Simulation summary

1. F10 Hg3 Rb4 (I4/mmm, tetragonal): r²SCAN K/G 3.56, compressional wave velocity 3.39 km/s, shear wave velocity 1.53 km/s, average sound velocity 1.73 km/s, Debye temperature 192 K, lower limit of lattice thermal conductivity 0.50 W/(m·K)
2. B2 Ni1 Rh2 (C2/c, monoclinic): r²SCAN (remark: metallic, and in good metals electrons carry most of the heat) K/G 3.85, compressional wave velocity 5.67 km/s, shear wave velocity 2.49 km/s, average sound velocity 2.81 km/s, Debye temperature 389 K, lower limit of lattice thermal conductivity 1.3 W/(m·K)
3. Fe1 Mg30 O32 Sr1 (P4/mmm, tetragonal): r2SCAN+U K/G 1.31, compressional wave velocity 9.34 km/s, shear wave velocity 5.75 km/s, average sound velocity 6.34 km/s, Debye temperature 888 K, lower limit of lattice thermal conductivity 2.6 W/(m·K)
4. Al2 Ni3 Sc1 (P6/mmm, hexagonal): r²SCAN (remark: metallic, and in good metals electrons carry most of the heat) K/G 1.57, compressional wave velocity 6.97 km/s, shear wave velocity 4.09 km/s, average sound velocity 4.53 km/s, Debye temperature 563 K, lower limit of lattice thermal conductivity 1.5 W/(m·K)
5. Co1 Ru1 Si2 Y1 (I4̄m2, tetragonal): r²SCAN (remark: metallic, and in good metals electrons carry most of the heat) K/G 1.59, compressional wave velocity 6.69 km/s, shear wave velocity 3.91 km/s, average sound velocity 4.34 km/s, Debye temperature 518 K, lower limit of lattice thermal conductivity 1.3 W/(m·K)
6. Ni1 Rh1 Sn2 Sr1 (P4/nmm, tetragonal): r²SCAN (remark: metallic, and in good metals electrons carry most of the heat) K/G 2.16, compressional wave velocity 4.35 km/s, shear wave velocity 2.33 km/s, average sound velocity 2.60 km/s, Debye temperature 279 K, lower limit of lattice thermal conductivity 0.65 W/(m·K)
7. C2 Ca1 Fe1 Mn1 (I4̄m2, tetragonal): r²SCAN (remark: metallic, and in good metals electrons carry most of the heat) K/G 2.13, compressional wave velocity 6.34 km/s, shear wave velocity 3.41 km/s, average sound velocity 3.80 km/s, Debye temperature 494 K, lower limit of lattice thermal conductivity 1.4 W/(m·K)
8. La1 Mg1 Ni2 Zn2 (P3̄m1, trigonal): r²SCAN (remark: metallic, and in good metals electrons carry most of the heat) K/G 2.44, compressional wave velocity 4.51 km/s, shear wave velocity 2.32 km/s, average sound velocity 2.60 km/s, Debye temperature 297 K, lower limit of lattice thermal conductivity 0.75 W/(m·K)